Calculated properties

formula, symmetry, method, remark, result
monoclinic BaYCl₅, C2/c, r2SCAN+rVV10, -, energy above hull 97 meV/atom; cohesive energy 4.64 eV/atom; density 3.22 g/cm³
monoclinic Na₂BiSbS₄, P2/m, DFT (r2SCAN), -, energy above hull 34 meV/atom; cohesive energy 3.16 eV/atom; density 4.49 g/cm³; formation energy with spin-orbit coupling -0.760 eV/atom
monoclinic Sr₃La₃Zn₂RuO₁₂, Cm, DFT (r2SCAN), -, energy above hull 18 meV/atom; cohesive energy 5.61 eV/atom; density 6.28 g/cm³
tetragonal Rb₂CaI₂Br₂, I4/mmm, r2SCAN+rVV10, -, energy above hull 7 meV/atom; cohesive energy 3.37 eV/atom; density 3.63 g/cm³; formation energy with spin-orbit coupling -1.965 eV/atom
C14H15NO3S, P21, r2SCAN+rVV10, -, energy above hull 211 meV/atom; cohesive energy 4.87 eV/atom; density 1.41 g/cm³
CsSrCrO4, P21/m, r2SCAN+U, -, energy above hull 54 meV/atom; density 4.08 g/cm³
rhombohedral CaNi₃(CO₃)₄, R32, r2SCAN+U, -, energy above hull 22 meV/atom; density 3.80 g/cm³
tetragonal Rb₄InI₅, I4, r2SCAN+rVV10, -, energy above hull 18 meV/atom; cohesive energy 2.78 eV/atom; density 3.84 g/cm³; formation energy with spin-orbit coupling -1.440 eV/atom
monoclinic TlTi₅Se₈, C2/m, DFT (r2SCAN), "One compound that might be among its lowest competing phases, TlTi12Se16 (structure by analogy, space group P-1, with 29 atoms in its primitive cell), went uncalculated, so the energy above the hull may be too low", energy above hull 0.0 meV/atom
MnP2O7, P21, r2SCAN+U, -, energy above hull 10 meV/atom; density 3.19 g/cm³
rhombohedral K₃Tl₃CoO₈, R3̄m, DFT (r2SCAN), -, energy above hull 71 meV/atom; cohesive energy 3.54 eV/atom; density 6.52 g/cm³; formation energy with spin-orbit coupling -1.107 eV/atom
tetragonal Cd₃GeO₅, P4/nmm, DFT (r2SCAN), -, energy above hull 22 meV/atom; cohesive energy 3.84 eV/atom; density 6.63 g/cm³
orthorhombic Ba₃SbP, Cmmm, r2SCAN+rVV10, -, energy above hull 86 meV/atom; cohesive energy 3.80 eV/atom; density 4.53 g/cm³; formation energy with spin-orbit coupling -1.196 eV/atom
orthorhombic SrCrF₅, P2₁2₁2₁, r2SCAN+U, -, energy above hull 0.0 meV/atom; density 4.20 g/cm³
tetragonal HfZr₂Pt₄Sb₄, I4̄2m, DFT (r2SCAN), -, energy above hull 0.0 meV/atom; cohesive energy 5.61 eV/atom; density 10.63 g/cm³; formation energy with spin-orbit coupling -0.988 eV/atom
Ba3Mg4, I4/mmm, DFT (r2SCAN), -, energy above hull 97 meV/atom; cohesive energy 1.84 eV/atom; density 3.07 g/cm³
rhombohedral AgRhS₂, R3̄m, DFT (r2SCAN), -, energy above hull 0.0 meV/atom; cohesive energy 4.02 eV/atom; density 5.90 g/cm³
monoclinic KVP₂O₇, P2₁/c, r2SCAN+U, -, energy above hull 0.0 meV/atom; density 3.00 g/cm³
monoclinic Pu₄PI₅, C2/m, r2SCAN+rVV10, -, energy above hull 19 meV/atom; cohesive energy 3.93 eV/atom; density 7.83 g/cm³; formation energy with spin-orbit coupling -1.285 eV/atom
orthorhombic TlAgS₃, Pnma, r2SCAN+rVV10, -, energy above hull 66 meV/atom; cohesive energy 3.07 eV/atom; density 5.71 g/cm³; formation energy with spin-orbit coupling -0.093 eV/atom
orthorhombic Ca₃O₂(AsO₄), Cmc2₁, DFT (r2SCAN), -, energy above hull 72 meV/atom; cohesive energy 5.14 eV/atom; density 3.42 g/cm³
trigonal Na₂MnGaF₇, P3₁21, r2SCAN+U, -, energy above hull 15 meV/atom; density 3.56 g/cm³
LaScF6, Fm-3m, DFT (r2SCAN), -, energy above hull 98 meV/atom; cohesive energy 5.94 eV/atom; density 3.00 g/cm³
AgHgPaBr6, P-31c, r2SCAN+rVV10, -, energy above hull 74 meV/atom; cohesive energy 3.27 eV/atom; density 4.85 g/cm³; formation energy with spin-orbit coupling -1.081 eV/atom
TlHg2PaCl6, Fm-3m, r2SCAN+rVV10, -, energy above hull 107 meV/atom; cohesive energy 3.32 eV/atom; density 4.85 g/cm³; formation energy with spin-orbit coupling -1.429 eV/atom
tetragonal Na₂CaPuF₈, I4̄m2, r2SCAN+U, -, energy above hull 0.0 meV/atom; density 4.98 g/cm³
C2H2N10Rb2, P21/c, r2SCAN+rVV10, -, energy above hull 183 meV/atom; cohesive energy 4.45 eV/atom; density 2.77 g/cm³
monoclinic BaSnTe₂, P2₁/c, r2SCAN+rVV10, -, energy above hull 24 meV/atom; cohesive energy 3.85 eV/atom; density 5.69 g/cm³; formation energy with spin-orbit coupling -1.166 eV/atom
triclinic Cu₂PS₅, P1, r2SCAN+rVV10, -, energy above hull 88 meV/atom; cohesive energy 3.59 eV/atom; density 3.28 g/cm³
C5H8S2, P21/c, r2SCAN+rVV10, -, energy above hull 181 meV/atom; cohesive energy 4.22 eV/atom; density 1.52 g/cm³
rhombohedral Tb₇RhI₁₂, R3̄, r2SCAN+rVV10, 4f levels left out, energy above hull 0.0 meV/atom; density 6.16 g/cm³; formation energy with spin-orbit coupling -1.446 eV/atom
rhombohedral RbBiBe₂F₈, R32, DFT (r2SCAN), -, energy above hull 57 meV/atom; cohesive energy 4.58 eV/atom; density 4.33 g/cm³; formation energy with spin-orbit coupling -3.057 eV/atom